DFT results

At the PBEsol level, SnMgLi2Se4 [I-4] shows a volume of the conventional unit cell of 408.9 Å³ and a number of formula units Z of 2.
According to MACE-MPA-0 (machine-learned potential), SrNb2O6 [P4/mmm] has a volume of the conventional unit cell of 128.7 Å³ and a number of formula units Z of 1.